compound, symmetry, method, result
TaW, P21/m, PBEsol, cell volume 66.03 Å³; number of formula units Z 2
tetragonal Zr2Cu, -, r²SCAN, cell volume 115.9 Å³; number of formula units Z 2
HfNi12Ga3, P4/mmm, PET-OMat-S (machine-learned potential), cell volume (Z = 1) 188.3 Å³; volume per atom 11.77 Å³
Ca2MgTeS2, C2/c, HSE06, cell volume (24 atoms) 586.6 Å³
MgCd3F8, Immm, TM, cell volume 340.0 Å³; number of formula units Z 2
CsRb2Au3As2, R-3m, LDA, cell volume (hexagonal axes) 655.6 Å³; number of formula units Z 3
Ruddlesden–Popper K2NiF4, -, LDA, cell volume (Z = 2) 193.4 Å³; volume per atom 13.81 Å³
TaCu, Cmcm, r²SCAN, cell volume 118.4 Å³; number of atoms in the cell 8